{"compound": "DyNi2B2", "space_group": "C2/c", "method": "DFT (r2SCAN)", "states at the Fermi level per eV per atom of its element (Dy 5d)": 0.54, "states at the Fermi level per eV per atom of its element (Ni 3d)": 0.45, "states at the Fermi level per eV per atom of its element (B 2p)": 0.29}
{"compound": "In6Y5Ca", "space_group": "Immm, #71", "method": "DFT (r2SCAN)", "states at the Fermi level per eV per atom of its element (Ca 3d)": 0.25, "states at the Fermi level per eV per atom of its element (Y 4d)": 0.70, "states at the Fermi level per eV per atom of its element (In 5s)": 0.046, "states at the Fermi level per eV per atom of its element (In 5p)": 0.21}
{"compound": "ZnAu2Y", "space_group": "Fm-3m, #225", "method": "DFT (r2SCAN)", "states at the Fermi level per eV per atom of its element (Y 4d)": 0.95, "states at the Fermi level per eV per atom of its element (Au 5d)": 0.073, "states at the Fermi level per eV per atom of its element (Zn 3d)": 0.006}
{"compound": "TlCdZrMg", "space_group": "Pmmm, #47", "method": "DFT (r2SCAN)", "states at the Fermi level per eV per atom of its element (Zr 4d)": 1.12, "states at the Fermi level per eV per atom of its element (Cd 4d)": 0.011, "states at the Fermi level per eV per atom of its element (Tl 6s)": 0.004, "states at the Fermi level per eV per atom of its element (Tl 6p)": 0.16}
{"compound": "AgIrCa4", "space_group": "C2/c, #15", "method": "DFT (r2SCAN)", "states at the Fermi level per eV per atom of its element (Ca 3d)": 0.39, "states at the Fermi level per eV per atom of its element (Ir 5d)": 0.18, "states at the Fermi level per eV per atom of its element (Ag 4d)": 0.022}
{"compound": "CoUSe3", "space_group": "Pnma", "method": "DFT (r2SCAN)", "states at the Fermi level per eV per atom of its element (Co 3d)": 0.32, "states at the Fermi level per eV per atom of its element (U 6d)": 0.068, "states at the Fermi level per eV per atom of its element (U 5f)": 0.51, "states at the Fermi level per eV per atom of its element (Se 4p)": 0.15}
{"compound": "Au4CuSi", "space_group": "P-1, #2", "method": "DFT (r2SCAN)", "states at the Fermi level per eV per atom of its element (Cu 3d)": 0.094, "states at the Fermi level per eV per atom of its element (Au 5d)": 0.080, "states at the Fermi level per eV per atom of its element (Si 3p)": 0.38}
{"compound": "PrCu3Ru4O12", "space_group": "Im-3", "method": "r2SCAN+U", "states at the Fermi level per eV per atom of its element (Pr 5d)": 0.059, "states at the Fermi level per eV per atom of its element (Cu 3d)": 0.040, "states at the Fermi level per eV per atom of its element (Ru 4d)": 0.98, "states at the Fermi level per eV per atom of its element (O 2p)": 0.11}
{"compound": "PtMo3V4", "space_group": "P4/mmm, #123", "method": "DFT (r2SCAN)", "states at the Fermi level per eV per atom of its element (V 3d)": 0.74, "states at the Fermi level per eV per atom of its element (Mo 4d)": 0.38, "states at the Fermi level per eV per atom of its element (Pt 5d)": 0.44}
{"compound": "MnCuP2Se6", "space_group": "C2, #5", "method": "r2SCAN+rVV10", "states at the Fermi level per eV per atom of its element (Cu 3d)": 0.74, "states at the Fermi level per eV per atom of its element (Mn 3d)": 0.26, "states at the Fermi level per eV per atom of its element (P 3p)": 0.018, "states at the Fermi level per eV per atom of its element (Se 4p)": 0.35}
{"compound": "Bi2RhHf6", "space_group": "P-62m, #189", "method": "DFT (r2SCAN)", "states at the Fermi level per eV per atom of its element (Hf 5d)": 0.64, "states at the Fermi level per eV per atom of its element (Rh 4d)": 0.29, "states at the Fermi level per eV per atom of its element (Bi 6s)": 0.005, "states at the Fermi level per eV per atom of its element (Bi 6p)": 0.041}
{"compound": "AlZrSc6", "space_group": "Cmmm, #65", "method": "DFT (r2SCAN)", "states at the Fermi level per eV per atom of its element (Sc 3d)": 0.88, "states at the Fermi level per eV per atom of its element (Zr 4d)": 0.91, "states at the Fermi level per eV per atom of its element (Al 3p)": 0.33}
{"compound": "Ni6Mg2N", "space_group": "Fm-3m, #225", "method": "DFT (r2SCAN)", "states at the Fermi level per eV per atom of its element (Ni 3d)": 0.65, "states at the Fermi level per eV per atom of its element (N 2p)": 0.45}
{"compound": "Mo2As3", "space_group": "C2/m, #12", "method": "DFT (r2SCAN)", "states at the Fermi level per eV per atom of its element (Mo 4d)": 0.58, "states at the Fermi level per eV per atom of its element (As 4s)": 0.015, "states at the Fermi level per eV per atom of its element (As 4p)": 0.18}
{"compound": "Al4Pd3Ir", "space_group": "P4/mmm, #123", "method": "DFT (r2SCAN)", "states at the Fermi level per eV per atom of its element (Ir 5d)": 0.27, "states at the Fermi level per eV per atom of its element (Pd 4d)": 0.20, "states at the Fermi level per eV per atom of its element (Al 3p)": 0.24}
{"compound": "La2Rh2Ir5", "space_group": "R-3m", "method": "DFT (r2SCAN)", "states at the Fermi level per eV per atom of its element (La 5d)": 0.26, "states at the Fermi level per eV per atom of its element (La 4f)": 0.055, "states at the Fermi level per eV per atom of its element (Rh 4d)": 1.00, "states at the Fermi level per eV per atom of its element (Ir 5d)": 0.84}
{"compound": "IrLaSr2", "space_group": "Amm2, #38", "method": "r2SCAN+rVV10", "states at the Fermi level per eV per atom of its element (Sr 4d)": 0.49, "states at the Fermi level per eV per atom of its element (La 5d)": 0.40, "states at the Fermi level per eV per atom of its element (La 4f)": 0.037, "states at the Fermi level per eV per atom of its element (Ir 5d)": 0.15}
{"compound": "Ga2ZnPt2Sc", "space_group": "P-3m1, #164", "method": "DFT (r2SCAN)", "states at the Fermi level per eV per atom of its element (Sc 3d)": 0.79, "states at the Fermi level per eV per atom of its element (Pt 5d)": 0.23, "states at the Fermi level per eV per atom of its element (Zn 3d)": 0.017, "states at the Fermi level per eV per atom of its element (Ga 4s)": 0.058, "states at the Fermi level per eV per atom of its element (Ga 4p)": 0.38}
{"compound": "V12Co", "space_group": "R-3m", "method": "DFT (r2SCAN)", "states at the Fermi level per eV per atom of its element (V 3d)": 0.74, "states at the Fermi level per eV per atom of its element (Co 3d)": 0.70}
{"compound": "InTaTi2", "space_group": "P4/mmm, #123", "method": "DFT (r2SCAN)", "states at the Fermi level per eV per atom of its element (Ti 3d)": 0.80, "states at the Fermi level per eV per atom of its element (Ta 5d)": 0.55, "states at the Fermi level per eV per atom of its element (In 5s)": 0.013, "states at the Fermi level per eV per atom of its element (In 5p)": 0.28}
{"compound": "Ba2USe2S2", "space_group": "I4/mmm", "method": "r2SCAN+rVV10", "states at the Fermi level per eV per atom of its element (Ba 5d)": 0.029, "states at the Fermi level per eV per atom of its element (U 6d)": 0.069, "states at the Fermi level per eV per atom of its element (U 5f)": 1.41, "states at the Fermi level per eV per atom of its element (Se 4p)": 0.049, "states at the Fermi level per eV per atom of its element (S 3p)": 0.051}
{"compound": "Tl6Hg3SeS2", "space_group": "C2/m, #12", "method": "r2SCAN+rVV10", "states at the Fermi level per eV per atom of its element (Hg 5d)": 0.002, "states at the Fermi level per eV per atom of its element (Tl 6s)": 0.061, "states at the Fermi level per eV per atom of its element (Tl 6p)": 0.17, "states at the Fermi level per eV per atom of its element (Se 4p)": 0.13, "states at the Fermi level per eV per atom of its element (S 3p)": 0.15}
{"compound": "Zr2BBr2", "space_group": "R-3m, #166", "method": "r2SCAN+rVV10", "states at the Fermi level per eV per atom of its element (Zr 4d)": 0.47, "states at the Fermi level per eV per atom of its element (B 2p)": 0.12, "states at the Fermi level per eV per atom of its element (Br 4p)": 0.058}
{"compound": "Ga12RuLa2", "space_group": "P4/nbm, #125", "method": "DFT (r2SCAN)", "states at the Fermi level per eV per atom of its element (La 5d)": 0.34, "states at the Fermi level per eV per atom of its element (La 4f)": 0.094, "states at the Fermi level per eV per atom of its element (Ru 4d)": 0.61, "states at the Fermi level per eV per atom of its element (Ga 4s)": 0.030, "states at the Fermi level per eV per atom of its element (Ga 4p)": 0.17}